1. LaCuGe2 (Cmcm, No. 63): r2SCAN free-carrier plasma frequency 3.47 eV, RMS Fermi velocity 5.81 ×10⁵ m/s, electrical resistivity times electron MFP 26.3 ×10⁻¹⁶ Ω m², plasma frequency along the direction where it is lowest 2.60 eV, maximum plasma energy ħω_p 3.93 eV, resistivity × MFP along the best axis 22.6 ×10⁻¹⁶ Ω m²
2. HgC4N2H4Br2 (C2/m, No. 12), C_N[0] center, 26-atom cell: r2SCAN+D3(BJ) total magnetic moment per cell 1 μB, maximum local spin moment 0.231 μB